DFT results

eldfellite (sodium ferric sulfate) (NaFe(SO4)2) by r2SCAN+U -> molar heat capacity at constant volume at 50 K 38 J/(mol K), molar heat capacity at constant volume at 100 K 91 J/(mol K), molar heat capacity at constant volume at 200 K 156 J/(mol K), molar heat capacity at constant volume at 298 K 197 J/(mol K), molar heat capacity at constant volume at 600 K 257 J/(mol K), molar heat capacity at constant volume at 1000 K 282 J/(mol K)